Calculated properties

HSE06 run on Ba2SbAsO6 (Cm) finished: onset of strong absorption (10 per μm) = 2.377 eV, reflectance at 589 nm = 18.46 %, refractive index at 589 nm = 2.402, extinction coefficient at 589 nm = 0.459, refractive index at 193 nm = 2.098, extinction coefficient at 193 nm = 0.504